Simulation summary

With r²SCAN, we obtain for Mg2CoCr3S8 (R-3m) an isochoric heat capacity (50 K) of 36 J/(mol K), an isochoric heat capacity (100 K) of 134 J/(mol K), an isochoric heat capacity (200 K) of 259 J/(mol K), an isochoric heat capacity (298 K) of 304 J/(mol K), an isochoric heat capacity (600 K) of 337 J/(mol K) and an isochoric heat capacity (1000 K) of 344 J/(mol K). Calculations on BaMg2Hf2O7 (I4/mmm) with r²SCAN yield an isochoric heat capacity (50 K) of 38 J/(mol K), an isochoric heat capacity (100 K) of 103 J/(mol K), an isochoric heat capacity (200 K) of 193 J/(mol K), an isochoric heat capacity (298 K) of 238 J/(mol K), an isochoric heat capacity (600 K) of 281 J/(mol K) and an isochoric heat capacity (1000 K) of 293 J/(mol K). With r2SCAN+rVV10, we obtain for Ra3TiS5 (I4/mcm) an isochoric heat capacity (50 K) of 92.7 J/(mol K), an isochoric heat capacity (100 K) of 152.1 J/(mol K), an isochoric heat capacity (200 K) of 193.5 J/(mol K), an isochoric heat capacity (298 K) of 207.9 J/(mol K), an isochoric heat capacity (600 K) of 219.6 J/(mol K) and an isochoric heat capacity (1000 K) of 223.2 J/(mol K). Calculations on ZnCo3F8 (C222) with r2SCAN+U yield an isochoric heat capacity (50 K) of 46 J/(mol K), an isochoric heat capacity (100 K) of 120 J/(mol K), an isochoric heat capacity (200 K) of 218 J/(mol K), an isochoric heat capacity (298 K) of 257 J/(mol K), an isochoric heat capacity (600 K) of 288 J/(mol K) and an isochoric heat capacity (1000 K) of 295 J/(mol K). Calculations on CsTmCoS3 (Cmcm) with r2SCAN+rVV10 yield an isochoric heat capacity (50 K) of 48.6 J/(mol K), an isochoric heat capacity (100 K) of 90.0 J/(mol K), an isochoric heat capacity (200 K) of 127.2 J/(mol K), an isochoric heat capacity (298 K) of 138.6 J/(mol K), an isochoric heat capacity (600 K) of 147.0 J/(mol K) and an isochoric heat capacity (1000 K) of 148.8 J/(mol K). Calculations on Cu4HfSe4 (I-42m) with r²SCAN yield an isochoric heat capacity (50 K) of 88.2 J/(mol K), an isochoric heat capacity (100 K) of 162.0 J/(mol K), an isochoric heat capacity (200 K) of 204.3 J/(mol K), an isochoric heat capacity (298 K) of 215.1 J/(mol K), an isochoric heat capacity (600 K) of 222.3 J/(mol K) and an isochoric heat capacity (1000 K) of 223.2 J/(mol K). Calculations on NaBaP (P-62m) with r2SCAN+rVV10 yield an isochoric heat capacity (50 K) of 26.7 J/(mol K), an isochoric heat capacity (100 K) of 52.8 J/(mol K), an isochoric heat capacity (200 K) of 68.1 J/(mol K), an isochoric heat capacity (298 K) of 71.7 J/(mol K), an isochoric heat capacity (600 K) of 74.1 J/(mol K) and an isochoric heat capacity (1000 K) of 74.4 J/(mol K). With r²SCAN, we obtain for kesterite Cu2ZnGeS4 (I-4) an isochoric heat capacity (50 K) of 49.6 J/(mol K), an isochoric heat capacity (100 K) of 104.0 J/(mol K), an isochoric heat capacity (200 K) of 160.0 J/(mol K), an isochoric heat capacity (298 K) of 180.0 J/(mol K), an isochoric heat capacity (600 K) of 194.4 J/(mol K) and an isochoric heat capacity (1000 K) of 197.6 J/(mol K). With r²SCAN, we obtain for LaCoSi3 (I4mm) an isochoric heat capacity (50 K) of 19.5 J/(mol K), an isochoric heat capacity (100 K) of 58.0 J/(mol K), an isochoric heat capacity (200 K) of 98.5 J/(mol K), an isochoric heat capacity (298 K) of 111.5 J/(mol K), an isochoric heat capacity (600 K) of 121.0 J/(mol K) and an isochoric heat capacity (1000 K) of 123.5 J/(mol K). With r2SCAN+rVV10, we obtain for MgSe (R3m) an isochoric heat capacity (50 K) of 14.2 J/(mol K), an isochoric heat capacity (100 K) of 28.0 J/(mol K), an isochoric heat capacity (200 K) of 41.4 J/(mol K), an isochoric heat capacity (298 K) of 45.8 J/(mol K), an isochoric heat capacity (600 K) of 48.8 J/(mol K) and an isochoric heat capacity (1000 K) of 49.4 J/(mol K). In experiments on MgSe (rock salt, Fm-3m), the heat capacity is 47.98 J/(mol K) (298 K). With r2SCAN+U, we obtain for Sr2Co(BO3)2 (C2/m) an isochoric heat capacity (50 K) of 31 J/(mol K), an isochoric heat capacity (100 K) of 89 J/(mol K), an isochoric heat capacity (200 K) of 154 J/(mol K), an isochoric heat capacity (298 K) of 189 J/(mol K), an isochoric heat capacity (600 K) of 239 J/(mol K) and an isochoric heat capacity (1000 K) of 260 J/(mol K). With r²SCAN, we obtain for davidlloydite (Zn3(AsO4)2·4H2O) an isochoric heat capacity (50 K) of 65 J/(mol K), an isochoric heat capacity (100 K) of 162 J/(mol K), an isochoric heat capacity (200 K) of 290 J/(mol K), an isochoric heat capacity (298 K) of 368 J/(mol K), an isochoric heat capacity (600 K) of 480 J/(mol K) and an isochoric heat capacity (1000 K) of 535 J/(mol K). With r2SCAN+U+rVV10, we obtain for Al2TiBr8 (Pnnm) an isochoric heat capacity (50 K) of 125 J/(mol K), an isochoric heat capacity (100 K) of 189 J/(mol K), an isochoric heat capacity (200 K) of 239 J/(mol K), an isochoric heat capacity (298 K) of 255 J/(mol K), an isochoric heat capacity (600 K) of 270 J/(mol K) and an isochoric heat capacity (1000 K) of 273 J/(mol K). Calculations on Y2MgGeO6 (R-3) with r²SCAN yield an isochoric heat capacity (50 K) of 31 J/(mol K), an isochoric heat capacity (100 K) of 75 J/(mol K), an isochoric heat capacity (200 K) of 147 J/(mol K), an isochoric heat capacity (298 K) of 188 J/(mol K), an isochoric heat capacity (600 K) of 231 J/(mol K) and an isochoric heat capacity (1000 K) of 242 J/(mol K). Calculations on ZnMnCr4Se8 (F-43m) with r²SCAN yield an isochoric heat capacity (50 K) of 87 J/(mol K), an isochoric heat capacity (100 K) of 210 J/(mol K), an isochoric heat capacity (200 K) of 301 J/(mol K), an isochoric heat capacity (298 K) of 326 J/(mol K), an isochoric heat capacity (600 K) of 343 J/(mol K) and an isochoric heat capacity (1000 K) of 347 J/(mol K). Calculations on Ruddlesden-Popper Ca2MnO4 (I4_1/acd) with r2SCAN+U yield an isochoric heat capacity (50 K) of 15.4 J/(mol K), an isochoric heat capacity (100 K) of 53.2 J/(mol K), an isochoric heat capacity (200 K) of 108.5 J/(mol K), an isochoric heat capacity (298 K) of 135.8 J/(mol K), an isochoric heat capacity (600 K) of 163.1 J/(mol K) and an isochoric heat capacity (1000 K) of 170.1 J/(mol K). With r²SCAN, we obtain for TlPt2S3 (P-3m1) an isochoric heat capacity (50 K) of 49.8 J/(mol K), an isochoric heat capacity (100 K) of 82.8 J/(mol K), an isochoric heat capacity (200 K) of 121.8 J/(mol K), an isochoric heat capacity (298 K) of 135.6 J/(mol K), an isochoric heat capacity (600 K) of 145.8 J/(mol K) and an isochoric heat capacity (1000 K) of 148.2 J/(mol K). With r²SCAN, we obtain for Ba6SnNb4O18 (R-3m) an isochoric heat capacity (50 K) of 122 J/(mol K), an isochoric heat capacity (100 K) of 293 J/(mol K), an isochoric heat capacity (200 K) of 490 J/(mol K), an isochoric heat capacity (298 K) of 586 J/(mol K), an isochoric heat capacity (600 K) of 679 J/(mol K) and an isochoric heat capacity (1000 K) of 708 J/(mol K). Calculations on MgGa2Te2Se2 (P1) with r2SCAN+rVV10 yield an isochoric heat capacity (50 K) of 65.1 J/(mol K), an isochoric heat capacity (100 K) of 116.9 J/(mol K), an isochoric heat capacity (200 K) of 154.7 J/(mol K), an isochoric heat capacity (298 K) of 165.2 J/(mol K), an isochoric heat capacity (600 K) of 172.2 J/(mol K) and an isochoric heat capacity (1000 K) of 173.6 J/(mol K). Calculations on Zr2SeS3 (Pmn21) with r2SCAN+rVV10 yield an isochoric heat capacity (50 K) of 33.6 J/(mol K), an isochoric heat capacity (100 K) of 79.8 J/(mol K), an isochoric heat capacity (200 K) of 123.6 J/(mol K), an isochoric heat capacity (298 K) of 136.8 J/(mol K), an isochoric heat capacity (600 K) of 146.4 J/(mol K) and an isochoric heat capacity (1000 K) of 148.2 J/(mol K). With r²SCAN, we obtain for Ca3Sc2(SeO3)6 (R-3c) an isochoric heat capacity (50 K) of 104 J/(mol K), an isochoric heat capacity (100 K) of 261 J/(mol K), an isochoric heat capacity (200 K) of 450 J/(mol K), an isochoric heat capacity (298 K) of 551 J/(mol K), an isochoric heat capacity (600 K) of 667 J/(mol K) and an isochoric heat capacity (1000 K) of 702 J/(mol K). With r2SCAN+rVV10, we obtain for LaGaSe2 (Pm) an isochoric heat capacity (50 K) of 39.2 J/(mol K), an isochoric heat capacity (100 K) of 74.4 J/(mol K), an isochoric heat capacity (200 K) of 92.0 J/(mol K), an isochoric heat capacity (298 K) of 96.0 J/(mol K), an isochoric heat capacity (600 K) of 98.8 J/(mol K) and an isochoric heat capacity (1000 K) of 99.6 J/(mol K). With r²SCAN, we obtain for monoclinic ScOF (P21/c) an isochoric heat capacity (50 K) of 4.8 J/(mol K), an isochoric heat capacity (100 K) of 20.1 J/(mol K), an isochoric heat capacity (200 K) of 45.9 J/(mol K), an isochoric heat capacity (298 K) of 58.5 J/(mol K), an isochoric heat capacity (600 K) of 69.9 J/(mol K) and an isochoric heat capacity (1000 K) of 72.9 J/(mol K). Calculations on MgZn4S5 (P3m1) with r²SCAN yield an isochoric heat capacity (50 K) of 56 J/(mol K), an isochoric heat capacity (100 K) of 124 J/(mol K), an isochoric heat capacity (200 K) of 198 J/(mol K), an isochoric heat capacity (298 K) of 224 J/(mol K), an isochoric heat capacity (600 K) of 243 J/(mol K) and an isochoric heat capacity (1000 K) of 247 J/(mol K). Calculations on Ag3F8 (P2_1/c) with r²SCAN yield an isochoric heat capacity (50 K) of 64 J/(mol K), an isochoric heat capacity (100 K) of 129 J/(mol K), an isochoric heat capacity (200 K) of 202 J/(mol K), an isochoric heat capacity (298 K) of 234 J/(mol K), an isochoric heat capacity (600 K) of 263 J/(mol K) and an isochoric heat capacity (1000 K) of 270 J/(mol K). Calculations on Ca2MgO3 (P-3m1) with r²SCAN yield an isochoric heat capacity (50 K) of 7.8 J/(mol K), an isochoric heat capacity (100 K) of 42.0 J/(mol K), an isochoric heat capacity (200 K) of 98.4 J/(mol K), an isochoric heat capacity (298 K) of 121.8 J/(mol K), an isochoric heat capacity (600 K) of 141.6 J/(mol K) and an isochoric heat capacity (1000 K) of 147.0 J/(mol K). Calculations on CrP4 (C2/c) with r²SCAN yield an isochoric heat capacity (50 K) of 7.5 J/(mol K), an isochoric heat capacity (100 K) of 35.5 J/(mol K), an isochoric heat capacity (200 K) of 81.0 J/(mol K), an isochoric heat capacity (298 K) of 101.0 J/(mol K), an isochoric heat capacity (600 K) of 118.0 J/(mol K) and an isochoric heat capacity (1000 K) of 122.5 J/(mol K). Calculations on WSe2 (P6_3mc) with r2SCAN+rVV10 yield an isochoric heat capacity (50 K) of 16.2 J/(mol K), an isochoric heat capacity (100 K) of 42.0 J/(mol K), an isochoric heat capacity (200 K) of 63.3 J/(mol K), an isochoric heat capacity (298 K) of 69.3 J/(mol K), an isochoric heat capacity (600 K) of 73.5 J/(mol K) and an isochoric heat capacity (1000 K) of 74.4 J/(mol K). Experimentally, WSe2 (P63/mmc) has a heat capacity of 72.6 J/(mol K) (298.15 K). Calculations on TlFeBr3 (Pnma) with r2SCAN+U+rVV10 yield an isochoric heat capacity (50 K) of 69.0 J/(mol K), an isochoric heat capacity (100 K) of 103.0 J/(mol K), an isochoric heat capacity (200 K) of 118.5 J/(mol K), an isochoric heat capacity (298 K) of 122.0 J/(mol K), an isochoric heat capacity (600 K) of 124.0 J/(mol K) and an isochoric heat capacity (1000 K) of 124.5 J/(mol K). Calculations on Cs4K2CuSi2O8 (P4_2/mnm) with r²SCAN yield an isochoric heat capacity (50 K) of 126 J/(mol K), an isochoric heat capacity (100 K) of 211 J/(mol K), an isochoric heat capacity (200 K) of 294 J/(mol K), an isochoric heat capacity (298 K) of 338 J/(mol K), an isochoric heat capacity (600 K) of 394 J/(mol K) and an isochoric heat capacity (1000 K) of 413 J/(mol K). With r2SCAN+rVV10, we obtain for InGeAsS (P3m1) an isochoric heat capacity (50 K) of 31.6 J/(mol K), an isochoric heat capacity (100 K) of 59.2 J/(mol K), an isochoric heat capacity (200 K) of 84.8 J/(mol K), an isochoric heat capacity (298 K) of 92.4 J/(mol K), an isochoric heat capacity (600 K) of 98.0 J/(mol K) and an isochoric heat capacity (1000 K) of 99.2 J/(mol K). With r²SCAN, we obtain for La2ScRhO6 (P2_1/c) an isochoric heat capacity (50 K) of 33 J/(mol K), an isochoric heat capacity (100 K) of 87 J/(mol K), an isochoric heat capacity (200 K) of 163 J/(mol K), an isochoric heat capacity (298 K) of 200 J/(mol K), an isochoric heat capacity (600 K) of 235 J/(mol K) and an isochoric heat capacity (1000 K) of 244 J/(mol K).